Crystal & Symmetry & Theory & Result \\
\hline
NbNi$_3$Zn$_2$ & P4/mmm & r2SCAN & volume of the unit cell (6 atoms) 74.28 Å³; volume per atom 12.38 Å³ \\
Nb$_6$SnAs & F4$_1$32 & LDA & cell volume V 1085 Å³; number of atoms in the cell 64; volume per atom 16.95 Å³ \\